First-principles data

Formula  Symmetry  Case  Method  Calculated VBM–CBM gap [eV]  measured
NbP2Se7  C2/m, no. 12  no spin  r2SCAN+rVV10  0.90  -
α-Bi2O5Se  -  -  HSEsol  4.11  -
Cl2S2Yb  P-1, no. 2  -  HSE06  0.00  -
AgHfO6Te  C2/c, no. 15  -  HSE06  1.94  -
AlSnY  P-6m2, no. 187  -  PBEsol  0.00  -
Cs2I6InYb  Fm-3m, no. 225  -  r2SCAN+rVV10  0.00  -
KCl  P63/mmc  -  r2SCAN  5.35  KCl (Fm-3m): band gap = 8.7 eV (single crystal, direct)
CaZnSiO4·H2O  Cc  -  HSE06  5.66  -